CoGaAl [#63] by PET-MAD, harmonic, on a structure that the potential relaxed and DFT didn't -> ratio of the lowest phonon gap's upper edge to its lower (1 if there is no gap) by a learned potential 1, zero-point energy by a learned potential 44.2 meV per atom, vibrational entropy at 298 K by a learned potential 78.0 J/(mol K)